Calculated properties

| Formula | Symmetry | Theory | Remark | Result |
|---|---|---|---|---|
| Pu3Si | Pm-3m, cubic | r2SCAN | - | volume of the conventional unit cell (Z = 1) 95.12 Å³; volume per atom 23.78 Å³ |
| ZrTiSiN | R3m, rhombohedral | r2SCAN | - | cell volume (hexagonal axes) 169.0 Å³; number of formula units Z 3; volume per atom 14.08 Å³ |
| hexagonal close-packed Cd | - | LAK | - | unit-cell volume (2 atoms) 49.23 Å³ |
| VRh3 | Pm-3m | LDA | - | volume of the conventional unit cell 51.96 Å³; number of formula units Z 1 |
| Sc2CSe | R-3m, rhombohedral | r2SCAN | - | unit-cell volume (hexagonal axes) 196.0 Å³; number of formula units Z 3; volume per atom 16.33 Å³ |
| Ag7MnAs4 | P-42m, tetragonal | PBE | - | unit cell volume 252.3 Å³; number of atoms in the cell 12 |
| AgGaTe2 | I-42d | PBE+D3 | - | cell volume V 483.0 Å³; number of formula units Z 4; volume per atom 30.19 Å³ |
| Mg3ZnSn2Si2O12 | P1, triclinic | LAK | doubtful: the cell isn't fully relaxed | unit-cell volume 225.9 Å³; number of formula units Z 1 |
| ScGa2Y3N6 | Cm, monoclinic | PBEsol | - | unit cell volume 352.1 Å³; number of atoms in the cell 24; volume per atom 14.67 Å³ |
| PtAs2 | Pa-3 | PBE+D3(BJ) | - | cell volume V 215.1 Å³; number of formula units Z 4 |
| Zr2SSe3 | Cm, monoclinic | r2SCAN+D3(BJ) | - | unit cell volume (12 atoms) 298.6 Å³; volume per atom 24.89 Å³ |
| NaCl-type RbH | - | PET-OMAD-S (machine-learned potential) | - | unit cell volume 208.9 Å³; number of atoms in the cell 8; volume per atom 26.11 Å³ |
| BF3 | P6_3/m, hexagonal | HSE06+D3 | - | volume of the conventional unit cell 117.5 Å³; number of atoms in the cell 8 |
| Pd2Te3 | R-3m | PBEsol | - | cell volume (hexagonal axes, 30 atoms) 691.7 Å³ |
| CaFeO2Br | P4/nmm, tetragonal | r2SCAN+rVV10 | - | cell volume V 167.8 Å³; number of atoms in the cell 10 |
| Ag2PdRuF8 | P-1, triclinic | r2SCAN | - | conventional cell volume (Z = 1) 174.4 Å³ |